Calculated properties

We ran r2SCAN on BaPdSi [P2₁/c, no. 14] and found that its real permittivity ε′ at 633 nm is -1.0 and its Im(ε) at 633 nm is 11.
When CuFe₂Ni [Pmmm, no. 47] is calculated with r2SCAN, the real permittivity ε′ at 633 nm is -5.8 and the Im(ε) at 633 nm is 22.
When Zr2Ni2In [P42/mnm] is calculated with r2SCAN, the real permittivity ε′ at 633 nm is 5.0 and the Im(ε) at 633 nm is 25.
When Am₂NO [R3̄m, no. 166] is calculated with r2SCAN, the real permittivity ε′ at 633 nm is 4.1 and the Im(ε) at 633 nm is 6.2.
We ran r2SCAN on AsCaNi [P6₃/mmc, no. 194] and found that its real permittivity ε′ at 633 nm is -1.9 and its Im(ε) at 633 nm is 5.0.
We ran r2SCAN on GeNiSiZr₂ [C2/m, no. 12] and found that its real permittivity ε′ at 633 nm is 4.2 and its Im(ε) at 633 nm is 22.
We ran r2SCAN on Nb3Au2 [I4/mmm] and found that its real permittivity ε′ at 633 nm is -10 and its Im(ε) at 633 nm is 26.
When PtRh₃W [P1̄, no. 2] is calculated with r2SCAN, the real permittivity ε′ at 633 nm is -11 and the Im(ε) at 633 nm is 43.
When LaRh2Si [Cmcm] is calculated with r2SCAN, the real permittivity ε′ at 633 nm is 3.1 and the Im(ε) at 633 nm is 20.
When Ca₂Ge₂Ni [C2/m, no. 12] is calculated with r2SCAN, the real permittivity ε′ at 633 nm is 5.0 and the Im(ε) at 633 nm is 16.
When NdMgNi4 [F-43m] is calculated with r2SCAN, the real permittivity ε′ at 633 nm is -11 and the Im(ε) at 633 nm is 19.
When La2YRh4Ga3 [P-4m2] is calculated with r2SCAN, the real permittivity ε′ at 633 nm is 6.1 and the Im(ε) at 633 nm is 20.